DFT results

We ran vdW-DF2 on Nb3Ta3S4 in Amm2, #38 and found that its cell volume V is 395.2 Å³ and its number of formula units Z is 2.
We ran SevenNet-0 (machine-learned potential) on Ti2CaBaO6 in Imm2, #44 and found that its cell volume V is 257.9 Å³ and its number of formula units Z is 2.
We ran r2SCAN on CsCl-type ZnGd and found that its cell volume V (2 atoms) is 46.06 Å³ and its volume per atom is 23.03 Å³.
We ran PET-OMat-S (machine-learned potential) on CrLuO4 in C2/c, #15 and found that its cell volume V is 275.3 Å³ and its number of formula units Z is 4.
We ran LDA on chalcopyrite InAgSe2 and found that its cell volume V (Z = 4) is 426.9 Å³.
We ran r2SCANh on Li12Ge2S5 in R-3m, #166 and found that its cell volume V (hexagonal axes, Z = 3) is 903.4 Å³ and its volume per atom is 15.85 Å³.
We ran r2SCAN+rVV10 on HgMoNb2Ti in I4mm, #107 and found that its cell volume V is 175.4 Å³ and its number of formula units Z is 2.
When CuRh2Mo in I4/mmm, #139 is calculated with optB88-vdW, the cell volume V is 112.5 Å³ and the number of atoms in the cell is 8.
We ran MACE-MPA-0+D3(BJ) (machine-learned potential) on NbYN2O in Ima2, #46 and found that its cell volume V is 252.8 Å³, its number of formula units Z is 4 and its volume per atom is 12.64 Å³.
When InZn2SrSi in I4mm, #107 is calculated with PET-OMat-S (machine-learned potential), the cell volume V is 219.6 Å³, the number of formula units Z is 2 and the volume per atom is 21.96 Å³.
We ran r2SCAN on ordered HfGe1.5Si0.5 in Pmma, #51 and found that its cell volume V is 208.9 Å³ and its number of atoms in the cell is 12.
We ran r2SCAN on Be3HgTe4 in I-42m, #121 and found that its cell volume V (Z = 2) is 406.1 Å³.
We ran r2SCAN+D3(BJ)-ATM on Zn3PtY3Si2 in P-62m, #189 and found that its cell volume V is 170.8 Å³, its number of formula units Z is 1 and its volume per atom is 18.98 Å³.
We ran PBE+D3(BJ) on VWS4 in P-3m1, #164 and found that its cell volume V (12 atoms) is 203.3 Å³.
When MgCaB4 in Cmmm, #65 is calculated with r2SCAN, the cell volume V (Z = 4) is 264.5 Å³ and the volume per atom is 11.02 Å³.
When HgPbSeTe in Pmm2, #25 is calculated with PBEsol, the cell volume V is 146.7 Å³, the number of atoms in the cell is 4 and the volume per atom is 36.66 Å³.